compound; symmetry; system; functional; remark; result
MnFeHfGe2; I-4m2; -; HSE06 hybrid DFT; doubtful; energy of formation -0.30 eV per atom
beta-gallium(III) oxide; -; C_O–Be_Ga complex; HSE06 hybrid DFT; -; "binding energy (positive if they attract) (Be_Ga(-1) + C_O(+4) → Be_Ga–C_O(+3)) 2.31 eV; binding energy (positive if they attract) (Be_Ga(-1) + C_O(0) → Be_Ga–C_O(-1)) -0.77 eV; binding energy (positive if they attract) (Be_Ga(-1) + C_O(-1) → Be_Ga–C_O(-2)) -1.22 eV"
cubic LiZn(111) on a cubic Rb2SnCl6(111) substrate; -; -; r²SCAN+rVV10; -; "shortest distance across 2.52 Å; interface dipole -0.60 eV"
CuRu2(P2O7)2; #2; -; r2SCAN meta-GGA; without LO-TO splitting; top optical phonon 1137 cm⁻¹
rutile titanium dioxide; #136; F_O–F_O complex; HSE06 hybrid DFT; sensitive to the host's soft mode; "metastable transition level above valence band (+2/+1) 3.15 eV; metastable transition level below conduction band (+2/+1) 0.24 eV; metastable transition level above valence band (+1/0) 3.11 eV; metastable transition level below conduction band (+1/0) 0.28 eV"
ordered Ba0.5Ca0.5O; #62; K_Ba center, in the growth that favours it most; r²SCAN with HSE06 band edges; further charges may be stable; formation energy with Fermi level at valence band top (charge -1) 1.33 eV
SrCrNiAs2; #119; -; r2SCAN meta-GGA; -; mean interband ε2 from 800 to 2500 nm 12
cubic Nb3Al2C(110) on a tetragonal MnF2(110) substrate; -; -; r²SCAN+rVV10; -; "shortest distance across 1.81 Å; interface dipole -0.175 eV"